TlNa3SiO4 (P-1, #2) by r2SCAN meta-GGA -> magnetic moment 0.00 μB per formula unit
InSr5 (Pnma, #62) by r2SCAN meta-GGA -> magnetic moment 0.85 μB per formula unit
beta-cristobalite aluminum phosphate (F-43m, #216) by r2SCAN meta-GGA -> magnetic moment 0.00 μB per formula unit
Y2Mn2AlSb (Amm2) by r2SCAN meta-GGA (remark: another spin order may be lower) -> magnetic moment 7.09 μB per formula unit
CdI2-type SiS2 (P-3m1) by r2SCAN+D4 -> magnetic moment 0.00 μB per formula unit
Al7Au3Gd (R-3c, #167) by r2SCAN meta-GGA -> magnetic moment 0.00 μB per formula unit
MgSb2SiTe6 (P-1) by r2SCAN+rVV10 -> magnetic moment 0.00 μB per formula unit
Ti2NpNa2S6 (C2/m, #12) by r2SCAN meta-GGA -> magnetic moment 5.00 μB per formula unit